DFT results

Formula, Theory, Percentage of the positive CTE contribution offset by negative-Grüneisen modes at 300 K (r2SCAN) [%], Direction-averaged CLTE at 300 K (full QHA with r2SCAN) [10⁻⁶/K]
antiperovskite La3AlN, DFT (r2SCAN), 3, 8.2